KSi2O3F3 in F-43m, No. 216 by DFT-r2SCAN => magnetic moment 0.00 μB/formula unit
Nd2SrB15H2 in P4/mmm, No. 123 by DFT-r2SCAN (remark: 4f moments left out) => magnetic moment 0.00 μB/formula unit
NbSnSrRbO6 in F-43m, No. 216 by DFT-r2SCAN => magnetic moment 0.00 μB/formula unit
ReGaBeO6 in P1, No. 1 by r²SCAN+rVV10 => magnetic moment 0.00 μB/formula unit